Q: What does Stillinger-Weber (force field) give for Hg₂Zn₃S₂Te₃ [Imm2]?
A: The cell volume V (20 atoms) is 533.4 Å³.

Task: estimate the EAM (force field) result for W₂CuAl₅ [P4/mmm].
Answer: cell volume V 129.3 Å³, number of atoms in the cell 8 and volume per atom 16.16 Å³

Q: What does r2SCAN+U give for Ca₃Mn₂O₆ [I4/mmm]?
A: The cell volume V (22 atoms) is 267.1 Å³.

Q: What does PET-OMat-S (machine-learned potential) give for Mo₂FePt₉ [P4/mmm]?
A: The cell volume V is 184.0 Å³, the number of atoms in the cell is 12 and the volume per atom is 15.34 Å³.